Q: What does MACE-MPA-0 (machine-learned potential) give for vanadium cobalt nickel silicide (V2CoNi2Si4) [P3m1]?
A: The unit-cell volume (Z = 1) is 122.9 Å³ and the volume per atom is 13.65 Å³.

Task: estimate the MACE-MPA-0 (machine-learned potential) result for barium hafnium ruthenium oxide (Ba2HfRuO6) [Fm-3m].
Answer: unit cell volume 563.6 Å³, number of atoms in the cell 40 and volume per atom 14.09 Å³